DFT results

r2SCAN+U+rVV10 gives VF4 (space group C2/c, No. 15) an energy above hull (E_hull) of 55 meV per atom and a crystal density of 3.38 g cm⁻³. When VF4 (hexagonal) is measured, the density is 3150 kg/m³. r2SCAN+U+rVV10 predicts that Cs2NiMnBr6 (space group R-3m, No. 166) has a cell volume per atom of 30.1 Å³/atom. r2SCAN+rVV10 predicts that GeClBr (space group C2/m, No. 12) has a minimum optical phonon frequency ω_min at the Γ point (imaginary modes negative) of 46.43 1/cm. r2SCAN meta-GGA predicts that AlNbMo4 (space group P-3m1) has a D(E) averaged from about 0.2 eV below to about 0.2 eV above E_F of 0.766 states/eV per atom. r2SCAN meta-GGA predicts that Sc3CuGe3 (space group C2/m, No. 12) has an incompressibility of 103 GPa. r2SCAN meta-GGA gives Ca2Zn3Al (space group Cm) an Im ε_inter at ħω = 3 eV of 8.4 and an Im ε_inter at ħω = 5 eV of 4.7. r2SCAN meta-GGA predicts that Sc2Ir5B2P (space group P4/mbm, No. 127) has an enthalpy of formation of -0.82 eV atom⁻¹. r2SCAN meta-GGA predicts that LaRuRhP2 (space group I-4m2, No. 119) has an unscreened Drude ħω_p of 3.95 eV, a lowest principal unscreened plasma frequency of 3.81 eV, a lowest bulk plasmon energy of 16.82 eV, a solar absorptance α_s (opaque) of 49 %, a visible light transmission (VLT) through a 10 nm film of 29 % and a spectral extent of optical hyperbolicity of 0.00 eV.